When GaTeCl [P213] is calculated with r²SCAN+rVV10, the cell volume V (12 atoms) is 339.7 Å³. We ran HSE06 on cubic BaGe₂ [P4₃32] and found that its cell volume is 333.8 Å³ and its number of formula units Z is 4. When tetragonal NbW₂Au [P4/nmm] is calculated with r2SCAN, the volume of the unit cell is 133.5 Å³ and the number of formula units Z is 2. When cubic MgZrIrNi [F4̄3m] is calculated with PBEsol, the volume of the conventional unit cell (16 atoms) is 248.3 Å³.